## tetragonal Ta (P4_2/mnm), dilute-limit Au incorporation
r²SCAN results
enthalpy of solution of Au substituting for Ta: -0.62 eV
ΔH_sol(Au on Ta site) at saturation: -0.14 eV
change in supercell volume on replacing one tantalum atom with gold: -3.0 Å³